DFT results

HSE06 run on AuO2Zn in P-1, triclinic finished: calculated least direct gap = 2.13 eV, calculated band gap with spin-orbit coupling = 1.70 eV, calculated least direct gap with spin-orbit coupling = 2.07 eV
HSE06+SOC run on interface of GaP0.5625Sb0.4375 with In0.3125Al0.6875As, strained to In0.3125Al0.6875As (001) finished: electron barrier from the first layer into the second = 0.043 eV, hole barrier from the first layer into the second = 0.604 eV, calculated first layer's gap = 1.235 eV, calculated second layer's gap = 1.883 eV
r2SCAN run on SbSc5Se5(010) slab in C2/m, monoclinic, SbSc5Se5 termination above SbSc5Se5 finished: surface energy = 0.41 J/m2
HSE06 run on Al2O5Zr in C2/c, monoclinic finished: calculated band gap = 5.10 eV
r2SCAN run on ruthenium monosilicide(001) slab in Immm, orthorhombic, Ru termination above 2 Si finished: tensile surface stress averaged over directions = -0.4 N/m
DFT (HSE06) run on CdInMoO6Sn in R3, rhombohedral, start: HSE06 finished: band gap of the HSE06 run from which G0W0 starts = 0.98 eV
PBEsol run on ordered CaS0.5Se0.5 in I-42d, tetragonal finished: volume = 32.3 Å³/atom
r²SCAN+rVV10 run on Bi2CaMg2(0001) slab in P-3m1, trigonal, half a layer of Ca termination above Bi, from the bulk band edges finished: surface ionization energy = 2.43 eV
r2SCAN run on CsTlIn2Cl4 in P2/m finished: lowest optical phonon at the zone centre (negative if imaginary) = -73.03 cm⁻¹
r2SCAN run on Au3C6KN6Pt in P312, trigonal (remark: doubtful) finished: lattice constant c = 7.967 Å
r²SCAN+rVV10 run on S6Sc2TeTl2 in C2/m, monoclinic finished: mean on site force constant (Tl) = 26 N/m, mean on site force constant (Sc) = 128 N/m, mean on site force constant (Te) = 143 N/m, mean on site force constant (S) = 94 N/m
r2SCAN run on CeSiO in Cmcm, (130) surface finished: work function = 3.22 eV
r2SCAN run on InNiRuZr in F-43m, cubic finished: volume = 16.3 Å³/atom
PBEsol run on Be2HgSSe2 in Cmc21, orthorhombic finished: calculated smallest direct gap = 1.885 eV
r²SCAN+rVV10 run on C22H20F12HgN4P2 in P-1, triclinic finished: electron density of states mass = 8.3 m_e, effective density of conduction states at 300 K = 6e+20 per cm³, distance to the next conduction band = 0.19 eV, hole mass = 1.8 m_e, hole density of states mass = 5.9 m_e, effective density of valence states at 300 K = 3.6e+20 per cm³
HSE06 run on La2RuCo3 in P63/mmc, (10-10) surface, 13.3 Å film finished: density of states within about 0.2 eV of the Fermi level = 0.432 states/eV per atom, spin polarisation near the Fermi level = -6.57 %, largest spin moment on one atom = 2.019 μB
LDA run on Al8GaIn3Y4 in I4/mmm, tetragonal (remark: doubtful: it includes the strain energy of another functional's geometry) finished: energy of mixing from YGaAl2 and YInAl2 in the P4/mmm structure = 3.738 meV/atom
r2SCAN run on BaHgSb2Sr in Cmc21, orthorhombic finished: calculated smallest direct gap = 0.373 eV
r2SCAN run on Cd4BeO5 in P-421m finished: volume = 11.9 Å³/atom
r2SCAN run on As3Pt4SnSr2 in P-4m2, tetragonal finished: field gradient Vzz (Sr) = -1.39 ×10²¹ V/m², field gradient's asymmetry (Sr) = 0.65, quadrupole coupling size (Sr) = 10.3 MHz, highest NQR line (Sr) = 1.65 MHz, field gradient Vzz (Sn) = -15.2 ×10²¹ V/m², field gradient's asymmetry (Sn) = 0.00
MACE-MPA-0 (machine-learned potential) run on BiIn4Sb3 in I4mm, tetragonal, pressure: 2 GPa (remark: without LO-TO splitting) finished: top optical phonon = 142 cm-1
HSE06 run on F5K2V in Immm, orthorhombic finished: calculated band gap = 3.74 eV
r2SCAN run on Al3GaH24Mg4Na4 in P-31c, trigonal finished: shear modulus = 20 GPa, Young's modulus = 49 GPa
vdW-DF-C09 run on Al2Co in Fm-3m, cubic finished: bulk modulus = 122 GPa
r²SCAN+rVV10 run on AgP10 in P-1, triclinic finished: bulk over shear modulus = 1.62, longitudinal sound speed = 3.99 km/s, transverse sound speed = 2.32 km/s, mean sound speed = 2.58 km/s, Debye temperature = 275 K, minimum lattice thermal conductivity = 0.62 W/(m K)
r²SCAN+rVV10 run on TaTe6Zr2(20-1) slab in C2/m, monoclinic finished: work function = 4.80 eV
r2SCAN run on Ga2LaY in P4/mmm, tetragonal finished: density = 6.176 g/cm³, mean distance to the nearest neighbour = 3.129 Å, lattice constant a = 3.668 Å, lattice constant c = 7.339 Å, mean distance from the Ga site to its 13 nearest neighbours = 3.341 Å
r²SCAN+rVV10 run on ordered W0.5Mo0.5S2 in Cmm2, orthorhombic, neutral V_W, W-rich conditions finished: change of net moment = 0.0 μB
r2SCAN run on AlCrMgS4 in Imma, orthorhombic finished: rms displacement along one axis at 0 K (Mg) = 0.055 Å, rms displacement along one axis at 0 K (Al) = 0.052 Å, rms displacement along one axis at 0 K (Cr) = 0.042 Å, rms displacement along one axis at 0 K (S) = 0.049 Å
PBEsol run on TaMo in Fd-3m finished: energy of formation = -0.09 eV/atom
r²SCAN+U run on MnO6Ra2Th in Fm-3m, cubic finished: Neel temperature = 10 K, mean field temperature = 16 K, Curie Weiss temperature = -43 K, magnon bandwidth = 5.0 meV
r2SCAN run on Nb8RhSb4Si2 in I-42m, tetragonal finished: calculated band gap = 0.00 eV